Calculated properties

formula & system & method & charge-state transition level (+/0) referenced to the VBM [eV] & charge-state transition level (+/0) under the CBM [eV] \\
\hline
α-PbO2-type GeO$_2$ & interstitial hydrogen (H$_{\mathrm{i}}$) & r2SCAN with HSE06 band edges & 3.96 & 0.02 \\